DFT results

1. Ni1 Rh1 Si2 Y1 in I4̄m2: r2SCAN zz component of the Rh electric-field-gradient tensor in its principal axis system -3.59 ×10²¹ V/m², quadrupole asymmetry parameter for rhodium 0.02, zz component of the Si electric-field-gradient tensor in its principal axis system -1.37 ×10²¹ V/m², quadrupole asymmetry parameter for silicon 0.95
2. In1 Mg2 N4 Sb1 in Pmn2₁: r2SCAN spontaneous polarization 113 μC/cm², upper limit of the energy barrier to polarisation reversal 99.1 meV per atom, upper bound on the polar well depth 99.1 meV per atom, upper limit on the intrinsic ferroelectric switching field E_sw 28.9 MV/cm, E_nonpolar − E_polar 99.1 meV per atom
3. Au3 Ba2 In1 Sb4 in P4̄m2: r²SCAN+rVV10 E_f -0.63 eV atom⁻¹
4. C1 O3 Sb1 in R3̄m: LDA lowest zone-center optical phonon frequency (negative if imaginary) -108.0 1/cm
5. In2Ta2O5 in Cmcm: r2SCAN density 7.31 g/cm3, energy above the convex hull of competing phases 36 meV per atom, cohesive energy 6.25 eV atom⁻¹, total density of states (TDOS) at E_F 0.11 per eV per atom
6. Hf7 O16 Zr1 in P1, Zrᵢ defect, under the most favorable growth conditions for the defect: r²SCAN with HSE06 band edges (remark: further charges may be stable) defect formation energy at the valence band maximum (q = +3) -5.60 eV, defect formation energy at the valence band maximum (q = +2) -1.84 eV, defect formation energy at the valence band maximum (q = +1) 1.86 eV, defect formation energy at the valence band maximum (q = 0) 5.98 eV
7. C₅H₅ON₃ in P1̄: r²SCAN+rVV10 shifted to the HSE06 gap RI at 589 nm (51° from the c axis) 1.49, real part of the refractive index at 589 nm with the electric field 19° off the b axis 1.91, RI at 589 nm (41° from the c axis) 1.98
8. C2 La2 Si1 Sn1 Y4 in I4/mmm: PBEsol bulk modulus B_0 80 GPa
9. cobalt phosphosulphide (CoPS) in Pca2₁: r2SCAN longitudinal piezoelectric e constant maximised over direction 0.13 C m⁻², max. longitudinal piezo coefficient d 0.4 pC/N, largest shear component of the piezoelectric strain tensor 0.8 pC/N, absolute value of the hydrostatic piezoelectric modulus d_h 0.1 pC/N, piezoelectric voltage constant g_33 maximized over crystal orientation 2.4 mV m/N, max. thickness-mode k² 0.0 %
10. Bi4 I2 O5 in P2₁: r²SCAN shifted to the HSE06 gap+SOC refractive index for 589 nm light polarised at an angle of 23° to the a-axis 2.62, RI at 589 nm (33° from the c axis) 2.70, n (E ∥ b, λ = 589 nm) 2.72
11. Ac1 Cl8 Na2 Np1 in P2/m: r²SCAN+rVV10 E_f -2.49 eV atom⁻¹
12. I1 O8 P2 Pu1 in C2/m: r²SCAN+U energy above the ground-state hull 66 meV per atom, density 4.03 g/cm3
13. CaBi2ZrO6 in R3, holes: HSE06+SOC (remark: The holes are so heavy that they may hop rather than move in bands, which the calculation assumes) Seebeck coefficient (1e+18 cm⁻³ doping, 900 K) 837 μV K⁻¹, Seebeck coefficient (1e+19 cm⁻³ doping, 900 K) 638 μV K⁻¹, Seebeck coefficient (1e+20 cm⁻³ doping, 900 K) 440 μV K⁻¹, Seebeck coefficient (1e+21 cm⁻³ doping, 900 K) 242 μV K⁻¹
14. Nb₂AlC MAX phase: r2SCAN E_f -0.60 eV atom⁻¹
15. LaNi3Pt2 in P6/mmm: r2SCAN density of states at the Fermi energy 0.65 per eV per atom
16. S2 Sc2 Te1 (111) surface in Fddd: r2SCAN surface energy σ 0.49 J m⁻²
17. LiNbO3-type LiUO₃: r²SCAN+U magnetization M 0.00 Bohr magnetons per atom
18. NbVO5 in P4/nmm: r2SCAN (remark: has imaginary modes; without LO-TO splitting) highest Γ-point phonon frequency 993 1/cm
19. Am2 Cr1 O4 in I4/mmm: r²SCAN+U plasma energy 0.29 eV, Fermi velocity v_F (rms) 0.74 ×10⁵ m/s, interconnect figure of merit ρλ 451 ×10⁻¹⁶ Ω m², smallest intraband plasma frequency 0.27 eV, maximum Drude plasma frequency 0.31 eV, ρλ product along the best axis 406 ×10⁻¹⁶ Ω m²
20. Fd-3m Si(111) on I4/mmm Bi2O2Se(101): r²SCAN+rVV10 d_min (film–substrate) 1.66 Å
21. Cd4 Mg1 O5 (110) surface in I4/mmm, 4.6 Å thick: HSE06 calculated VBM–CBM gap 1.36 eV
22. Al3PAsSb in P3m1, on the lattice of Ga3PAsSb: HSEsol calculated VBM–CBM gap 0.90 eV
23. Hf3 O8 Si1 in I4̄2m, silicon 2p3/2 core state: HSE06 binding energy E_B (E_VBM = 0) 98.66 eV
24. manganous sulfide (MnS) in I4̄m2: HSE03 maximum local spin moment 4.439 μ_B [measured: MnS (α, Fm-3m): ordered moment = 5 μB (for Mn, low temperature, neutron diffraction)]